Computed values

1. Al2BiLaO6 [R3, No. 146], +3% biaxial strain in (0001), no Poisson relaxation: HSE06+BSE BSE refractive index at 589 nm 2.366
2. TlIO3 [R3m, No. 160]: HSE06+BSE BSE refractive index at 589 nm 2.290; vs lab value: TlIO3 (phase not stated): refractive index = 2.04 (at 532 nm, in the basal plane, 298 K)
3. BeMg3Se4 [I-42m], on the lattice of BeMg3S4: G0W0+BSE BSE refractive index at 589 nm 2.332
4. ZrO2 [P42/nmc]: HSE06+BSE BSE refractive index at 589 nm 2.337; vs lab value: ZrO2 (tetragonal, P42/nmc): refractive index = 2.05 (film, visible region, approximate)
5. InYGe2O7 [C2, No. 5]: HSE06+BSE BSE refractive index at 589 nm 1.926